DFT results

With r²SCAN+rVV10, we obtain for orthorhombic InScS$_{3}$ (space group Cmc2$_{1}$, #36) (temperature: 600 K) a lattice thermal conductivity along the a axis of 3.7 W/m-K, a lattice contribution to the b-axis thermal conductivity of 0.73 W/m-K and a lattice thermal conductivity along [001] of 2.7 W/m-K.

With r²SCAN + SOC, we obtain for tetragonal MnCs$_{2}$I$_{2}$Br$_{4}$ (space group I4/mmm, #139) an orbital moment per Mn atom (M ∥ c) of 0.030 μB and an orbital moment μ$_{L}$ of Br for spins parallel to the a axis of 0.007 μB.

With hybrid DFT (HSE06), we obtain for a randomly mixed alloy of BN$_{0.923}$P$_{0.077}$ (space group F-43m, #216) a calculated E$_{g}$ (with SOC) of 4.14 eV.

Calculations on cubic GaPdRhNi (space group F-43m, #216) with DFT (r2SCAN) yield a d(log moment)/d(log volume) of 0.98 and a bulk modulus (K) of 201 GPa.

With DFT (r2SCAN), we obtain for tetragonal VCuAgO$_{4}$ (space group I-4, #82) (temperature: 300 K) a κ$_{L}$ along a in a single 100 nm grain of 2.0 W/m-K, a phonon thermal conductivity in the b direction inside one 100 nm grain of 2.0 W/m-K and a single-grain lattice thermal conductivity κ$_{l}$ (c axis, 100 nm grain) of 0.63 W/m-K.

Calculations on InHf2TaO8 (space group I-42m) with hybrid DFT (HSE06) yield a calculated electronic band gap of 4.56 eV.

With r²SCAN with HSE06 band edges, we obtain for V$_\text{Bi}$ in monoclinic BiLaBa$_{2}$O$_{6}$ (space group C2/m, #12) a (3+/2+) defect level above the top of the valence band of 0.87 eV, a (3+/2+) defect level below the bottom of the conduction band of 2.63 eV, a (−/3−) defect level above the top of the valence band of 2.35 eV, a (−/3−) defect level below the bottom of the conduction band of 1.15 eV, a (3−/5−) defect level above the top of the valence band of 2.51 eV and a (3−/5−) defect level below the bottom of the conduction band of 0.99 eV.

With DFT (r2SCAN), we obtain for monoclinic FeAs$_{4}$ (space group C2/m, #12) an average on-site force constant of Fe of 239 N/m and an average on-site force constant of As of 184 N/m.

With DFT (r2SCAN), we obtain for monoclinic Na$_{2}$CuV$_{2}$O$_{4}$F$_{6}$·2H$_{2}$O (space group P2$_{1}$/c, #14) a copper site moment of 0.71 μB.

With DD-RSH-CAM, we obtain for Ta$_\text{Nb}$ in cubic AlCoNbLi (space group F-43m, #216) (substitution level 1/16) a calculated largest spacing between adjacent energy levels near the Fermi level of 0.550 eV and a calculated E$_{gap}$ (HOMO-LUMO) of 0.550 eV.

Calculations on V$_\text{Sr}$ in triclinic SrBi$_{6}$O$_{20}$P$_{4}$ (space group P-1, #2) (in the growth environment that most promotes this defect) with r²SCAN with HSE06 band edges yield a formation energy E$_{f}$ of the defect with charge +2 for a Fermi level at the top of the valence band of 2.68 eV, a formation energy E$_{f}$ of the defect with charge +1 for a Fermi level at the top of the valence band of 3.16 eV, a formation energy E$_{f}$ of the defect with charge 0 for a Fermi level at the top of the valence band of 3.68 eV, a formation energy E$_{f}$ of the defect with charge -1 for a Fermi level at the top of the valence band of 4.16 eV and a formation energy E$_{f}$ of the defect with charge -2 for a Fermi level at the top of the valence band of 5.20 eV.

Calculations on orthorhombic AgPd$_{2}$P$_{2}$O$_{8}$ (space group Fddd, #70) with DFT (r2SCAN) yield a mean Bader atomic volume of silver of 15.3 Å^3, a mean Bader atomic volume of palladium of 16.5 Å^3, a mean Bader atomic volume of phosphorus of 2.8 Å^3 and a mean Bader atomic volume of oxygen of 12.5 Å^3.